Task: estimate the HSE06 result for BaBF<sub>5</sub> (space group Pmn2<sub>1</sub>, orthorhombic) (+1% biaxial strain in the (001) plane).
Answer: computed band-gap energy 9.8 eV

Q: What does r2SCAN+rVV10 give for Mg<sub>2</sub>In<sub>2</sub>S<sub>5</sub> (space group P-3m1, trigonal)?
A: The r2SCAN phonon thermal conductivity in the a direction at 300 K from Boltzmann transport theory is 7.93 W/(m·K), the lattice contribution to the thermal conductivity along b at 300 K (Boltzmann transport, r2SCAN meta-GGA) is 7.93 W/(m·K), the κ<sub>L</sub>,c(300 K) from DFT (r2SCAN) + phonon BTE is 1.34 W/(m·K), the MFP below which phonons contribute 50% of κ<sub>lat</sub> at 300 K (r²SCAN, BTE) is 35.0 nm, the isotopically pure average lattice thermal conductivity at 300 K (r2SCAN, BTE) is 5.79 W/(m·K) and the four-phonon contribution to the total scattering rate of heat-carrying phonons at 300 K (BTE, r2SCAN) is 12.0 %.

Task: estimate the r2SCAN result for the Ge 3d XPS peak of NbCrGe (space group P-62m, hexagonal) (reference: germanium, in space group 227).
Answer: binding energy relative to the Fermi level 28.38 eV, core-level shift -0.98 eV, initial-state BE shift -0.72 eV and final-state part of the XPS binding energy shift -0.26 eV

Task: estimate the r2SCAN result for HfTaAl2 (space group P4/mmm).
Answer: interband part of Im ε(ω) at a photon energy of 3 eV 14 and interband part of Im ε(ω) at a photon energy of 5 eV 9.1

Task: estimate the RPA+ on r2SCAN's orbitals result for tungsten hopping between interstitial positions in indium sesquioxide (bixbyite, q = +6) (remark: r2SCAN's barrier changed by -1.14 eV from the smaller supercell to the larger, so it may not be converged in the cell's size; In r2SCAN a form with the displaced host atom further from the guest, or the host further rearranged, lies up to 1.2 eV below the lowest compact form; this method missed its lab check).
Answer: 3D migration barrier 1.97 eV

Task: estimate the r2SCAN+U result for trivanadium pentoxide (space group P2/c, monoclinic).
Answer: elastic constant C<sub>46</sub> 3.1 GPa

Q: What does HSE06 give for N on O's site in SrGa2O4 (space group P21/c) (site 4e at 0.45 0.14 0.47)?
A: The ZPL (h⁺ capture at q = -1) is 3.03 eV, the relaxation energy for hole capture in charge state -1 is 1.72 eV, the average phonon energy ⟨ħω⟩ for hole trapping at a defect of charge -1 is 42 meV, the lower bound on the Huang–Rhys factor S for hole capture in charge state -1 is 40.7, the classical hole capture barrier (q = -1) is 0.25 eV and the PL peak position for radiative hole capture by the -1 charge state is 1.31 eV.

Q: What does r2SCAN+U give for ZnNiTcO<sub>4</sub> (space group P1, triclinic)?
A: The CBM effective mass is 5.80 m_e.